Computed values

crystal, symmetry, case, theory, remark, result
NASICON-type NaSn2(PO4)3, "R-3c, #167", H interstitial (H_{i}), r2SCAN with HSE06 band edges, -, ZPL energy for hole capture by the -1 charge state 3.46 eV; relaxation energy for hole capture in charge state -1 2.59 eV
zinc tin fluoride ZnSnF6, "R-3, #148", F vacancy (V_{F}), r2SCAN with HSE06 band edges, -, "ZPL energy for hole capture by the 0 charge state 4.61 eV; relaxation energy for hole capture in charge state 0 2.08 eV; ⟨ħω⟩ (h⁺ capture, initial q = 0) 40 meV; Huang–Rhys factor S (lower bound, hole capture, q = 0) 51.7; classical barrier for nonradiative hole capture in charge state 0 0.77 eV; peak emission energy Eem for hole capture at charge 0 (if radiative) 2.53 eV"
alpha-Al2O3, R-3c, Ta on Al's site, r2SCAN with HSE06 band edges, -, "ZPL energy for hole capture by the +1 charge state 4.52 eV; relaxation energy for hole capture in charge state +1 1.19 eV; ⟨ħω⟩ (h⁺ capture, initial q = +1) 93 meV; Huang–Rhys factor S (lower bound, hole capture, q = +1) 12.8; classical barrier for nonradiative hole capture in charge state +1 2.34 eV; peak emission energy Eem for hole capture at charge +1 (if radiative) 3.34 eV"
potassium gallium hydride KGaH4, "Pnma, #62", Sr-for-K substitution (Sr_{K}), r2SCAN with HSE06 band edges, -, "ZPL energy for hole capture by the -1 charge state 4.60 eV; relaxation energy for hole capture in charge state -1 1.67 eV; peak emission energy Eem for hole capture at charge -1 (if radiative) 2.93 eV; spectral width of the emission at room temperature (h⁺ capture, initial q = -1) 0.83 eV"
Ca5Ga6O14, Cmc21, "F on O's site, site 8b at 0.16 0.15 0.91", r2SCAN with HSE06 band edges, -, "ZPL energy for hole capture by the 0 charge state 4.14 eV; relaxation energy for hole capture in charge state 0 2.08 eV; ⟨ħω⟩ (h⁺ capture, initial q = 0) 44 meV; Huang–Rhys factor S (lower bound, hole capture, q = 0) 46.9; classical barrier for nonradiative hole capture in charge state 0 0.51 eV; peak emission energy Eem for hole capture at charge 0 (if radiative) 2.06 eV"
lithium palladium oxide Li2PdO2, "Immm, #71", native O interstitial (O_{i}), r2SCAN with HSE06 band edges, further charges may be stable, "ZPL energy for hole capture by the -1 charge state 2.19 eV; relaxation energy for hole capture in charge state -1 0.51 eV; ⟨ħω⟩ (h⁺ capture, initial q = -1) 48 meV; Huang–Rhys factor S (lower bound, hole capture, q = -1) 10.6; classical barrier for nonradiative hole capture in charge state -1 1.39 eV; peak emission energy Eem for hole capture at charge -1 (if radiative) 1.68 eV"
zinc telluride ZnTe, "P6_3mc, #186", "Zn antisite on the Te site (Zn_{Te}), 2b position, fractional coordinates 1/3, 2/3, 0.22", r2SCAN+rVV10 with HSE06 band edges, -, "ZPL energy for hole capture by the -1 charge state 1.41 eV; relaxation energy for hole capture in charge state -1 0.38 eV; ⟨ħω⟩ (h⁺ capture, initial q = -1) 16 meV; classical barrier for nonradiative hole capture in charge state -1 0.70 eV; peak emission energy Eem for hole capture at charge -1 (if radiative) 1.03 eV; spectral width of the emission at room temperature (h⁺ capture, initial q = -1) 0.33 eV"
InSiO3, P-31m, In vacancy, r2SCAN with HSE06 band edges, -, no-phonon line energy for electron trapping by the defect in charge state -1 2.22 eV; reorganisation energy λ for electron capture by a centre of charge -1 1.72 eV; average phonon energy ⟨ħω⟩ for electron trapping at a defect of charge -1 52 meV; lower bound on the electron–phonon coupling strength (Huang–Rhys S) for electron capture at defect charge -1 33.2; classical barrier for electron capture by multiphonon emission at a center of charge -1 0.04 eV